DFT-r2SCAN predicts that monoclinic YSc3O6 in P2_1/m has a mean on site force constant (Y) of 238 N/m, a mean on site force constant (Sc) of 256 N/m and a mean on site force constant (O) of 184 N/m.
DFT-PBEsol gives tetragonal CsNa4CuO2Se in P4/mmm a formation energy of -1.01 eV per atom.